AlBaPd2 (P63/mmc)
functional: r²SCAN
width of hyperbolic range: 0.00 eV
mean interband ε2 from 800 to 2500 nm: 27